DFT results

According to r2SCAN+rVV10, RaB2H6 [#160] has a field gradient Vzz (Ra) of 16.1 ×10²¹ V/m² and a field gradient's asymmetry (Ra) of 0.00. At the r2SCAN+U level, Ca3Fe2Si3O12 garnet shows a field gradient Vzz (Ca) of -3.37 ×10²¹ V/m², a field gradient's asymmetry (Ca) of 0.30, a quadrupole coupling size (Ca) of 3.33 MHz, a highest NQR line (Ca) of 0.707 MHz, a field gradient Vzz (Fe) of 2.97 ×10²¹ V/m² and a field gradient's asymmetry (Fe) of 0.00. At the r²SCAN level, W4Ni2C [#227] shows a field gradient Vzz (Ni) of -1.70 ×10²¹ V/m², a field gradient's asymmetry (Ni) of 0.00, a quadrupole coupling size (Ni) of 6.67 MHz, a highest NQR line (Ni) of 3.34 MHz, a field gradient Vzz (C) of -0.06 ×10²¹ V/m² and a field gradient's asymmetry (C) of 0.00. According to r2SCAN+rVV10, SrCa2BiN [#123] has a field gradient Vzz (Sr) of -17.5 ×10²¹ V/m², a field gradient's asymmetry (Sr) of 0.00, a quadrupole coupling size (Sr) of 129 MHz, a highest NQR line (Sr) of 21.5 MHz, a field gradient Vzz (Ca) of -9.56 ×10²¹ V/m² and a field gradient's asymmetry (Ca) of 0.02. According to r²SCAN, Sr3AgBiO6 [#167] has a field gradient Vzz (Ag) of -6.31 ×10²¹ V/m², a field gradient's asymmetry (Ag) of 0.00, a field gradient Vzz (Sr) of -4.80 ×10²¹ V/m², a field gradient's asymmetry (Sr) of 0.67, a quadrupole coupling size (Sr) of 35.4 MHz and a highest NQR line (Sr) of 5.68 MHz. According to r2SCAN+rVV10, K3SmAc2S6 [#12] has a field gradient Vzz (Ac) of 13.7 ×10²¹ V/m² and a field gradient's asymmetry (Ac) of 0.36. According to r²SCAN, Rb2KIrH6 [#225] has a field gradient Vzz (Rb) of 0.00 ×10²¹ V/m², a field gradient Vzz (K) of 0.00 ×10²¹ V/m², a field gradient Vzz (Ir) of 0.00 ×10²¹ V/m², a field gradient Vzz (H) of 1.34 ×10²¹ V/m², a field gradient's asymmetry (H) of 0.00 and a quadrupole coupling size (H) of 0.093 MHz. According to r²SCAN, CaPdAu3 [#63] has a field gradient Vzz (Ca) of 2.85 ×10²¹ V/m², a field gradient's asymmetry (Ca) of 0.41, a quadrupole coupling size (Ca) of 2.81 MHz, a highest NQR line (Ca) of 0.592 MHz and a field gradient's asymmetry (Pd) of 0.98.